First-principles data

We ran hybrid DFT (HSE06) on neutral interstitial Se (Se_i) in LaAgSeTe in R-3m (32-atom cell, from the pure elements) (remark: doubtful: it includes the strain energy of another functional's geometry) and found that its formation energy is 0.7 eV.
We ran OFR2 on a neutral Ir vacancy (V_Ir) in Ti2Ir6B in Fm-3m (36-atom cell, from the pure elements) (remark: doubtful: it includes the strain energy of another functional's geometry) and found that its formation energy is 2.0 eV.
We ran BEEF-vdW on a neutral Se vacancy (site 2 of 2) in Cd2ZnS2Se in Cm (24-atom cell, from the pure elements) (remark: doubtful: it includes the strain energy of another functional's geometry) and found that its formation energy is 1.7 eV.
When a neutral Si vacancy (V_Si) (4-fold site) in SrCuSi3 in I4mm (25-atom cell, from the pure elements) is calculated with hybrid DFT (HSE06) (remark: doubtful: it includes the strain energy of another functional's geometry), the formation energy is 0.7 eV.